Calculated properties

| compound | space group | case | theory | result |
|---|---|---|---|---|
| CAsF5N2OTe2 | P2_1/c, monoclinic | - | HSE06+D3 | calculated smallest direct gap 2.329 eV |
| Y3Ni2In3 | P-62m, hexagonal | (10-10) facet, In termination above Ni | r2SCAN | work function 4.3 eV |
| FeCo3Rh4Si4 | Pm | - | r2SCAN | shear modulus 78 GPa; Young's modulus 210 GPa |
| ZrNi3 in contact with GaN(0001) | - | - | r2SCAN | interface energy 1.61 J/m² |